Computed values

Calculations on tetragonal KAlS2 [P-4m2, No. 115] with WC yield a conventional cell volume of 103.3 Å³ and a number of atoms in the cell of 4. Calculations on orthorhombic BaAg2ZrSe4 [I222, No. 23] with r²SCAN yield a conventional cell volume of 456.2 Å³, a number of formula units Z of 2 and a volume per atom of 28.51 Å³. Calculations on cubic Ta3VC4 [Pm-3m, No. 221] with SevenNet-0 (machine-learned potential) yield a conventional cell volume of 86.72 Å³, a number of formula units Z of 1 and a volume per atom of 10.84 Å³. Calculations on hexagonal SnF3 [P6/mmm, No. 191] with r2SCAN+rVV10 yield a conventional cell volume of 254.6 Å³ and a number of atoms in the cell of 12. With LAK, we obtain for tetragonal ZrInAl2 [P4/mmm, No. 123] a conventional cell volume (4 atoms) of 77.42 Å³. With r2SCAN+U, we obtain for orthorhombic Mn2O3 [Pbca, No. 61] a conventional cell volume (Z = 16) of 848.8 Å³. Calculations on Ag2ZnSiS4 [Pc] with GGA-PBEsol yield a conventional cell volume (Z = 2) of 323.0 Å³. With r²SCAN, we obtain for cubic Tl2SiF6 [Fm-3m, No. 225] a conventional cell volume of 601.6 Å³, a number of formula units Z of 4 and a volume per atom of 16.71 Å³. With r²SCAN, we obtain for CaYPt4 [F-43m] a conventional cell volume of 446.9 Å³ and a number of atoms in the cell of 24. Calculations on cubic MnPt2Li [Fm-3m, No. 225] with MACE-MPA-0 (machine-learned potential) (remark: not the ground state) yield a conventional cell volume of 224.7 Å³ and a number of formula units Z of 4. With PET-OMAD-S (machine-learned potential), we obtain for hexagonal ScC2 [P6/mmm, No. 191] (remark: doubtful: it relaxed to a cell whose proportions differ from the given one's by over 8%) a conventional cell volume (Z = 1) of 24.85 Å³ and a volume per atom of 8.283 Å³. With r²SCAN, we obtain for orthorhombic KBa2GaO4 [Pnma, No. 62] a conventional cell volume of 567.0 Å³ and a number of atoms in the cell of 32.